Compound & Functional & Interface energy per unit area [J/m2] \\
\hline
Pd$_{3}$P/GaSb(110) contact & r2SCAN meta-GGA & 0.43 \\
α-FeSi$_{2}$/Si(001) contact, with Be segregation & r2SCAN meta-GGA & 1.16 \\
ScIn3 on GaN(10-10) & r2SCAN meta-GGA & 0.85 \\
ScIr2 on AlGaN2(0001) & r2SCAN meta-GGA & 1.00 \\
Co2Si on c-BN(110) & r2SCAN meta-GGA & 3.77 \\
Ti$_{2}$AlC/4H-SiC(000$\bar{1}$) contact & r2SCAN meta-GGA & -1.02 \\
CoSi on InAlP2(110) & r2SCAN meta-GGA & 1.75 \\
Ti$_{5}$Si$_{3}$/AlGaSb$_{2}$(001) contact & r2SCAN meta-GGA & 0.99 \\
WSi$_{2}$/ZnSe(110) contact & r2SCAN meta-GGA & 2.14 \\
MoP/Ge(001) contact & r2SCAN meta-GGA & 1.23 \\
ZrSi/Ge(110) contact & r2SCAN meta-GGA & 0.35 \\
TiZn$_{3}$/GaAs(001) contact & r2SCAN meta-GGA & 0.50 \\